Simulation summary

crystal  symmetry  functional  result
B3 AlSb (110)/chalcopyrite AgAlTe2 (110)  -  r2SCAN+rVV10  interfacial work of separation 1.13 J/m2; shortest interatomic distance across the interface 2.64 Å; potential step due to the interface dipole 0.06 eV
Nb2Au  Fmmm  DFT (r2SCAN)  ρλ along the worst axis 18.1 ×10⁻¹⁶ Ω m²
YbAl2Si2  P-3m1  DFT (r2SCAN)  CIELAB lightness 70; a* (CIELAB colour) 3; color parameter b* -7; C* 8
Sc2BiSbSe6  Cm  r2SCAN+D3(BJ)  conduction-band effective mass 0.64 m_e